Sr₆Ge₂V₃O₁₆ (space group I4/mmm), (001)-oriented surface | the study of a molecule's splitting in DFT (r2SCAN, on a path from the gas that only a learned potential relaxed) (remark: on (001)) | ΔE‡_diss from H₂O(g) (r²SCAN): 0.00 eV